First-principles data

We ran r2SCAN on β-Ca₂SiO₄ in P2₁/c, No. 14 and found that its κ_lat along the a axis at 300 K from the phonon Boltzmann equation in r2SCAN is 2.62 W/m-K, its κph(300 K) parallel to b from the Peierls–Boltzmann equation at the r²SCAN level is 3.37 W/m-K, its κL,c(300 K) from DFT (r2SCAN) + phonon BTE is 2.64 W/m-K, its phonon mean free path at which the normalized cumulative κL reaches 0.5 (BTE with r2SCAN, T = 300 K) is 12.4 nm, its mean κ_lat at 300 K with no phonon–isotope scattering (r2SCAN phonon BTE) is 2.90 W/m-K and its relative weight of four-phonon processes in the scattering of heat-conducting phonons at 300 K (r2SCAN Boltzmann transport) is 12.2 %. We ran r2SCAN on BaYAgTe₃ in Cmcm, No. 63 and found that its κ_lat along the a axis at 300 K from the phonon Boltzmann equation in r2SCAN is 1.71 W/m-K, its κph(300 K) parallel to b from the Peierls–Boltzmann equation at the r²SCAN level is 0.82 W/m-K, its κL,c(300 K) from DFT (r2SCAN) + phonon BTE is 1.02 W/m-K, its phonon mean free path at which the normalized cumulative κL reaches 0.5 (BTE with r2SCAN, T = 300 K) is 18.9 nm, its mean κ_lat at 300 K with no phonon–isotope scattering (r2SCAN phonon BTE) is 1.19 W/m-K and its relative weight of four-phonon processes in the scattering of heat-conducting phonons at 300 K (r2SCAN Boltzmann transport) is 12.8 %. We ran r2SCAN on MgZn₂O₃ in Imm2, No. 44 and found that its κ_lat along the a axis at 300 K from the phonon Boltzmann equation in r2SCAN is 39.60 W/m-K, its κph(300 K) parallel to b from the Peierls–Boltzmann equation at the r²SCAN level is 29.00 W/m-K, its κL,c(300 K) from DFT (r2SCAN) + phonon BTE is 32.46 W/m-K, its phonon mean free path at which the normalized cumulative κL reaches 0.5 (BTE with r2SCAN, T = 300 K) is 118.9 nm, its mean κ_lat at 300 K with no phonon–isotope scattering (r2SCAN phonon BTE) is 36.29 W/m-K and its relative weight of four-phonon processes in the scattering of heat-conducting phonons at 300 K (r2SCAN Boltzmann transport) is 7.3 %. When CeOBr₂ in P6₃/mmc, No. 194 is calculated with r2SCAN+rVV10, the κ_lat along the a axis at 300 K from the phonon Boltzmann equation in r2SCAN is 4.56 W/m-K, the κph(300 K) parallel to b from the Peierls–Boltzmann equation at the r²SCAN level is 4.56 W/m-K, the κL,c(300 K) from DFT (r2SCAN) + phonon BTE is 1.15 W/m-K, the phonon mean free path at which the normalized cumulative κL reaches 0.5 (BTE with r2SCAN, T = 300 K) is 21.5 nm, the mean κ_lat at 300 K with no phonon–isotope scattering (r2SCAN phonon BTE) is 3.44 W/m-K and the relative weight of four-phonon processes in the scattering of heat-conducting phonons at 300 K (r2SCAN Boltzmann transport) is 9.0 %. When HgCd₃Se₄ in P4̄3m, No. 215 is calculated with r2SCAN+rVV10, the κ_lat along the a axis at 300 K from the phonon Boltzmann equation in r2SCAN is 1.14 W/m-K, the κph(300 K) parallel to b from the Peierls–Boltzmann equation at the r²SCAN level is 1.14 W/m-K, the κL,c(300 K) from DFT (r2SCAN) + phonon BTE is 1.14 W/m-K, the phonon mean free path at which the normalized cumulative κL reaches 0.5 (BTE with r2SCAN, T = 300 K) is 7.5 nm, the mean κ_lat at 300 K with no phonon–isotope scattering (r2SCAN phonon BTE) is 1.15 W/m-K and the relative weight of four-phonon processes in the scattering of heat-conducting phonons at 300 K (r2SCAN Boltzmann transport) is 46.6 %. When HgZnBe₂Se₄ in I4̄2m, No. 121 is calculated with r2SCAN+rVV10, the κ_lat along the a axis at 300 K from the phonon Boltzmann equation in r2SCAN is 5.51 W/m-K, the κph(300 K) parallel to b from the Peierls–Boltzmann equation at the r²SCAN level is 5.51 W/m-K, the κL,c(300 K) from DFT (r2SCAN) + phonon BTE is 2.93 W/m-K, the phonon mean free path at which the normalized cumulative κL reaches 0.5 (BTE with r2SCAN, T = 300 K) is 35.6 nm, the mean κ_lat at 300 K with no phonon–isotope scattering (r2SCAN phonon BTE) is 4.81 W/m-K and the relative weight of four-phonon processes in the scattering of heat-conducting phonons at 300 K (r2SCAN Boltzmann transport) is 15.4 %. When MgZrN₂ in I4₁/amd, No. 141 is calculated with r2SCAN, the κ_lat along the a axis at 300 K from the phonon Boltzmann equation in r2SCAN is 13.10 W/m-K, the κph(300 K) parallel to b from the Peierls–Boltzmann equation at the r²SCAN level is 13.10 W/m-K, the κL,c(300 K) from DFT (r2SCAN) + phonon BTE is 10.49 W/m-K, the phonon mean free path at which the normalized cumulative κL reaches 0.5 (BTE with r2SCAN, T = 300 K) is 109.1 nm, the mean κ_lat at 300 K with no phonon–isotope scattering (r2SCAN phonon BTE) is 12.49 W/m-K and the relative weight of four-phonon processes in the scattering of heat-conducting phonons at 300 K (r2SCAN Boltzmann transport) is 9.6 %. We ran r2SCAN on ZnAl₂O₄ spinel and found that its κ_lat along the a axis at 300 K from the phonon Boltzmann equation in r2SCAN is 29.18 W/m-K, its κph(300 K) parallel to b from the Peierls–Boltzmann equation at the r²SCAN level is 29.18 W/m-K, its κL,c(300 K) from DFT (r2SCAN) + phonon BTE is 29.18 W/m-K, its phonon mean free path at which the normalized cumulative κL reaches 0.5 (BTE with r2SCAN, T = 300 K) is 108.8 nm, its mean κ_lat at 300 K with no phonon–isotope scattering (r2SCAN phonon BTE) is 30.03 W/m-K and its relative weight of four-phonon processes in the scattering of heat-conducting phonons at 300 K (r2SCAN Boltzmann transport) is 2.8 %. As measured, ZnAl2O4 (Fd-3m) has a thermal conductivity of 27.3 W/(m K) (ceramic, 97.0% dense, xenon flash). We ran r2SCAN on Ca₃Ga₂N₄ in C2/c, No. 15 and found that its κ_lat along the a axis at 300 K from the phonon Boltzmann equation in r2SCAN is 4.48 W/m-K, its κph(300 K) parallel to b from the Peierls–Boltzmann equation at the r²SCAN level is 4.38 W/m-K, its κL,c(300 K) from DFT (r2SCAN) + phonon BTE is 5.23 W/m-K, its phonon mean free path at which the normalized cumulative κL reaches 0.5 (BTE with r2SCAN, T = 300 K) is 40.9 nm, its mean κ_lat at 300 K with no phonon–isotope scattering (r2SCAN phonon BTE) is 4.73 W/m-K and its relative weight of four-phonon processes in the scattering of heat-conducting phonons at 300 K (r2SCAN Boltzmann transport) is 10.5 %. When Cd3ZnO4 in Pmn21 is calculated with r2SCAN, the κ_lat along the a axis at 300 K from the phonon Boltzmann equation in r2SCAN is 6.45 W/m-K, the κph(300 K) parallel to b from the Peierls–Boltzmann equation at the r²SCAN level is 5.62 W/m-K, the κL,c(300 K) from DFT (r2SCAN) + phonon BTE is 8.08 W/m-K, the phonon mean free path at which the normalized cumulative κL reaches 0.5 (BTE with r2SCAN, T = 300 K) is 26.6 nm, the mean κ_lat at 300 K with no phonon–isotope scattering (r2SCAN phonon BTE) is 6.90 W/m-K and the relative weight of four-phonon processes in the scattering of heat-conducting phonons at 300 K (r2SCAN Boltzmann transport) is 16.1 %. We ran r2SCAN on Cs2CdTe2 in Ibam and found that its κ_lat along the a axis at 300 K from the phonon Boltzmann equation in r2SCAN is 0.44 W/m-K, its κph(300 K) parallel to b from the Peierls–Boltzmann equation at the r²SCAN level is 0.36 W/m-K, its κL,c(300 K) from DFT (r2SCAN) + phonon BTE is 0.80 W/m-K, its phonon mean free path at which the normalized cumulative κL reaches 0.5 (BTE with r2SCAN, T = 300 K) is 13.3 nm, its mean κ_lat at 300 K with no phonon–isotope scattering (r2SCAN phonon BTE) is 0.54 W/m-K and its relative weight of four-phonon processes in the scattering of heat-conducting phonons at 300 K (r2SCAN Boltzmann transport) is 13.1 %. When CuCd₂AlTe₄ in I4̄2m, No. 121 is calculated with r2SCAN+rVV10, the κ_lat along the a axis at 300 K from the phonon Boltzmann equation in r2SCAN is 4.55 W/m-K, the κph(300 K) parallel to b from the Peierls–Boltzmann equation at the r²SCAN level is 4.55 W/m-K, the κL,c(300 K) from DFT (r2SCAN) + phonon BTE is 3.62 W/m-K, the phonon mean free path at which the normalized cumulative κL reaches 0.5 (BTE with r2SCAN, T = 300 K) is 95.5 nm, the mean κ_lat at 300 K with no phonon–isotope scattering (r2SCAN phonon BTE) is 4.30 W/m-K and the relative weight of four-phonon processes in the scattering of heat-conducting phonons at 300 K (r2SCAN Boltzmann transport) is 18.3 %. When chalcopyrite AgGaTe₂ is calculated with r2SCAN, the κ_lat along the a axis at 300 K from the phonon Boltzmann equation in r2SCAN is 1.69 W/m-K, the κph(300 K) parallel to b from the Peierls–Boltzmann equation at the r²SCAN level is 1.69 W/m-K, the κL,c(300 K) from DFT (r2SCAN) + phonon BTE is 1.73 W/m-K, the phonon mean free path at which the normalized cumulative κL reaches 0.5 (BTE with r2SCAN, T = 300 K) is 70.9 nm, the mean κ_lat at 300 K with no phonon–isotope scattering (r2SCAN phonon BTE) is 1.71 W/m-K and the relative weight of four-phonon processes in the scattering of heat-conducting phonons at 300 K (r2SCAN Boltzmann transport) is 24.0 %. In the lab, it shows a thermal conductivity of 1 W/(m K) (chalcopyrite, 300 K).